Calculated properties

Ru2In3Pb (Fmmm)
functional: PBEsol+DMFT
highest long-lived on-site d-electron moment in the paramagnetic (PM) phase: 0.108 μ_B
highest instantaneous on-site magnetic moment of the d electrons: 1.457 μ_B
quasiparticle mass enhancement: 1.125

orthorhombic NbCu (No. 59)
functional: PBEsol+DMFT
highest long-lived on-site d-electron moment in the paramagnetic (PM) phase: 0.096 μ_B
highest instantaneous on-site magnetic moment of the d electrons: 1.751 μ_B
quasiparticle mass enhancement: 1.102

HfFeIr2Co2Ga2 (P-4m2)
functional: PBEsol+DMFT
highest long-lived on-site d-electron moment in the paramagnetic (PM) phase: 2.515 μ_B
highest instantaneous on-site magnetic moment of the d electrons: 2.741 μ_B

FePt2In (P4/mmm)
functional: PBEsol+DMFT
remark: not the ground state
highest long-lived on-site d-electron moment in the paramagnetic (PM) phase: 2.800 μ_B
highest instantaneous on-site magnetic moment of the d electrons: 2.947 μ_B

cubic CrRh7 (No. 225), manganese on the chromium site, sublattice concentration 1/4
functional: PBEsol+DMFT
highest long-lived on-site d-electron moment in the paramagnetic (PM) phase: 3.823 μ_B
highest instantaneous on-site magnetic moment of the d electrons: 3.954 μ_B

tetragonal Ti3TaCo8 (No. 115)
functional: PBEsol+DMFT
highest long-lived on-site d-electron moment in the paramagnetic (PM) phase: 0.225 μ_B
highest instantaneous on-site magnetic moment of the d electrons: 1.634 μ_B

cubic NbRhGe (No. 216), uniaxial strain ε = +0.5% along [110]
functional: PBEsol+DMFT
highest long-lived on-site d-electron moment in the paramagnetic (PM) phase: 0.000 μ_B
highest instantaneous on-site magnetic moment of the d electrons: 1.709 μ_B

tetragonal Sc3Ni2Zn (No. 123)
functional: PBEsol+DMFT
highest long-lived on-site d-electron moment in the paramagnetic (PM) phase: 0.063 μ_B
highest instantaneous on-site magnetic moment of the d electrons: 1.017 μ_B
quasiparticle mass enhancement: 1.108